Calculated properties

compound & symmetry & method & electron population outside the atomic regions per formula unit \\
\hline
Sc13In2 & P-1 & r2SCAN meta-GGA & 0.79 \\